Computed values

- tetragonal TiSn (space group I4/mmm): PBEsol+DMFT Sommerfeld coefficient γ 6.216 mJ/(mol K²)
- orthorhombic lanthanum phosphate (LaPO4) (space group Cmcm): r2SCAN phonon entropy at 50 K 8.4 J/(mol K), phonon entropy at 100 K 31.8 J/(mol K), phonon entropy at 200 K 76.8 J/(mol K), phonon entropy at 298 K 114.0 J/(mol K), phonon entropy at 600 K 196.2 J/(mol K), phonon entropy at 1000 K 266.4 J/(mol K); vs expt.: LaPO4 (monazite, P21/c): standard entropy 108.7 J/(mol K) (298 K)
- a-Sn₀.₅₁In₀.₄₁W₀.₀₈O₁.₈₇₅: r²SCAN+rVV10 (remark: a learned potential made the glass) vibrational contribution to the entropy at 300 K 2.50 k_B per atom, zero point energy E_ZP 66.6 meV atom⁻¹
- monoclinic niobium diphosphide (NbP2) (space group C2/m), -0.5% biaxial strain in the (001) plane: PBEsol+DMFT Sommerfeld coefficient γ 0.330 mJ/(mol K²)
- orthorhombic Hf₄PdCu (space group Cmmm): PBEsol+DMFT Sommerfeld coefficient γ 6.348 mJ/(mol K²)
- monoclinic BiSn₃S₆ (space group P2₁/m): r²SCAN+rVV10 energy above the convex hull 67 meV atom⁻¹, cohesive energy of the solid 3.58 eV/atom, total DOS at the Fermi energy 0.23 per eV per atom, unenhanced Sommerfeld coefficient γ 5.4 mJ/(mol K²), mass density 5.14 g/cm^3, ΔH_f (incl. SOC) -0.401 eV/atom
- monoclinic Ge₃Sb₄ (space group P2₁/m): PET-MAD, harmonic, on a structure that the potential relaxed and DFT didn't upper edge divided by lower edge of the lowest-frequency gap in the phonon spectrum computed with a machine-learning force field (1 without a gap) 1, zero-point energy from a machine-learned potential 25.5 meV atom⁻¹, vibrational entropy at 298 K by a learned potential 281.4 J/(mol K)
- V3AuC (space group Pm-3m): r2SCAN energy above the convex hull 23 meV atom⁻¹, cohesive energy of the solid 5.39 eV/atom, total DOS at the Fermi energy 0.31 per eV per atom, unenhanced Sommerfeld coefficient γ 3.70 mJ/(mol K²), mass density 9.30 g/cm^3, ΔH_f (incl. SOC) -0.399 eV/atom
- orthorhombic Cs₂ZrSe₃ (space group Cmcm): r²SCAN+rVV10 phonon entropy at 50 K 68.4 J/(mol K), phonon entropy at 100 K 138.6 J/(mol K), phonon entropy at 200 K 228.6 J/(mol K), phonon entropy at 298 K 285.6 J/(mol K), phonon entropy at 600 K 388.2 J/(mol K), phonon entropy at 1000 K 464.4 J/(mol K)
- tetragonal CaCu₈P₄ (space group I4/m): r2SCAN energy above the convex hull 59 meV atom⁻¹, cohesive energy of the solid 3.87 eV/atom, total DOS at the Fermi energy 0.28 per eV per atom, unenhanced Sommerfeld coefficient γ 8.7 mJ/(mol K²), mass density 5.90 g/cm^3
- triclinic MgCoSb₆ (space group P1̄): PET-MAD, harmonic, at constant volume, on a structure that the potential relaxed and DFT didn't harmonic heat capacity at 298 K by a learned potential 191.2 J/(mol K)
- rhombohedral Y₃Co₈Ga (space group R3m): r2SCAN energy above the convex hull 114 meV atom⁻¹, cohesive energy of the solid 4.52 eV/atom, total DOS at the Fermi energy 0.92 per eV per atom, unenhanced Sommerfeld coefficient γ 25.9 mJ/(mol K²), mass density 7.55 g/cm^3
- orthorhombic Y₆ScPd₃ (space group Cmc2₁): r2SCAN energy above the convex hull 86 meV atom⁻¹, cohesive energy of the solid 4.60 eV/atom, total DOS at the Fermi energy 0.88 per eV per atom, unenhanced Sommerfeld coefficient γ 20.7 mJ/(mol K²), mass density 5.57 g/cm^3
- BaCuAl6 (space group P4/mmm): r2SCAN energy above the convex hull 32 meV atom⁻¹, cohesive energy of the solid 3.66 eV/atom, total DOS at the Fermi energy 0.29 per eV per atom, unenhanced Sommerfeld coefficient γ 5.44 mJ/(mol K²), mass density 3.70 g/cm^3
- Na2U2SnSe6 (space group C2/m): r²SCAN+rVV10 cohesive energy of the solid 4.40 eV/atom, total DOS at the Fermi energy 0.21 per eV per atom, unenhanced Sommerfeld coefficient γ 5.5 mJ/(mol K²), mass density 5.99 g/cm^3, ΔH_f (incl. SOC) -1.311 eV/atom
- BaCaNi4Si2 (space group P-6m2): r2SCAN energy above the convex hull 19 meV atom⁻¹, cohesive energy of the solid 4.50 eV/atom, total DOS at the Fermi energy 0.65 per eV per atom, unenhanced Sommerfeld coefficient γ 12.16 mJ/(mol K²), mass density 5.34 g/cm^3
- orthorhombic Zr₄GaC₂ (space group Cmcm): r²SCAN, quasi-harmonic to first order, at constant pressure, with the electrons' part, if any r2SCAN isobaric heat capacity at 300 K 152.6 J/(mol K)
- orthorhombic ScRhSi (space group Pnma): r2SCAN phonon entropy at 50 K 4.2 J/(mol K), phonon entropy at 100 K 20.1 J/(mol K), phonon entropy at 200 K 53.7 J/(mol K), phonon entropy at 298 K 78.9 J/(mol K), phonon entropy at 600 K 128.4 J/(mol K), phonon entropy at 1000 K 165.9 J/(mol K)
- hexagonal Pd₃In (space group P6₃/mmc): PBEsol+DMFT Sommerfeld coefficient γ 3.468 mJ/(mol K²)
- orthorhombic CaIr₂Si₂ (space group Pnma): r²SCAN, harmonic, at constant volume molar heat capacity at constant volume at 298 K (harmonic, r²SCAN) 111.5 J/(mol K)
- tetragonal TiAl₂ (space group I4₁/amd), +0.75% biaxial strain in the (001) plane: PBEsol+DMFT Sommerfeld coefficient γ 2.607 mJ/(mol K²)
- trigonal AgScP₂Se₆ (space group P3̄1c): r²SCAN+rVV10 phonon entropy at 50 K 67 J/(mol K), phonon entropy at 100 K 154 J/(mol K), phonon entropy at 200 K 281 J/(mol K), phonon entropy at 298 K 369 J/(mol K), phonon entropy at 600 K 534 J/(mol K), phonon entropy at 1000 K 660 J/(mol K)
- Y2RuCu (space group P4/mmm): r2SCAN energy above the convex hull 0.0 meV atom⁻¹, cohesive energy of the solid 4.92 eV/atom, total DOS at the Fermi energy 0.67 per eV per atom, unenhanced Sommerfeld coefficient γ 6.28 mJ/(mol K²), mass density 7.01 g/cm^3
- CoPdSb6 (space group C2/m): r²SCAN+rVV10 energy above the convex hull 31 meV atom⁻¹, cohesive energy of the solid 3.45 eV/atom, total DOS at the Fermi energy 0.41 per eV per atom, unenhanced Sommerfeld coefficient γ 7.76 mJ/(mol K²), mass density 7.54 g/cm^3, ΔH_f (incl. SOC) -0.174 eV/atom
- IrPdSb4 (space group P21/c): r2SCAN energy above the convex hull 69 meV atom⁻¹, cohesive energy of the solid 3.91 eV/atom, total DOS at the Fermi energy 0.49 per eV per atom, unenhanced Sommerfeld coefficient γ 6.96 mJ/(mol K²), mass density 9.55 g/cm^3, ΔH_f (incl. SOC) -0.338 eV/atom
- orthorhombic La₃Al₃Ge₂ (space group Cmcm): r2SCAN energy above the convex hull 68 meV atom⁻¹, cohesive energy of the solid 4.48 eV/atom, total DOS at the Fermi energy 0.57 per eV per atom, unenhanced Sommerfeld coefficient γ 10.72 mJ/(mol K²), mass density 5.23 g/cm^3
- tetragonal TiVN (space group P4/mmm): PBEsol+DMFT Sommerfeld coefficient γ 7.710 mJ/(mol K²)
- tetragonal LaNiRhGa₂ (space group P4/nmm): r2SCAN energy above the convex hull 42 meV atom⁻¹, cohesive energy of the solid 4.64 eV/atom, total DOS at the Fermi energy 0.64 per eV per atom, unenhanced Sommerfeld coefficient γ 7.60 mJ/(mol K²), mass density 8.03 g/cm^3
- hexagonal Y₃CuIn₃Ge₂ (space group P6̄2m): r2SCAN energy above the convex hull 47 meV atom⁻¹, cohesive energy of the solid 4.13 eV/atom, total DOS at the Fermi energy 0.41 per eV per atom, unenhanced Sommerfeld coefficient γ 8.64 mJ/(mol K²), mass density 6.88 g/cm^3
- rhombohedral Li₄RuGa₂ (space group R3̄m): r²SCAN, quasi-harmonic to first order, at constant pressure, with the electrons' part, if any r2SCAN isobaric heat capacity at 300 K 158.9 J/(mol K)
- orthorhombic VNiPd (space group Imm2): r2SCAN energy above the convex hull 54 meV atom⁻¹, cohesive energy of the solid 4.69 eV/atom, total DOS at the Fermi energy 0.64 per eV per atom, unenhanced Sommerfeld coefficient γ 4.50 mJ/(mol K²), mass density 9.37 g/cm^3
- orthorhombic BaAg₂Se₂ (space group Pnma): r²SCAN+rVV10 phonon entropy at 50 K 48.5 J/(mol K), phonon entropy at 100 K 109.0 J/(mol K), phonon entropy at 200 K 187.0 J/(mol K), phonon entropy at 298 K 235.0 J/(mol K), phonon entropy at 600 K 321.0 J/(mol K), phonon entropy at 1000 K 384.5 J/(mol K)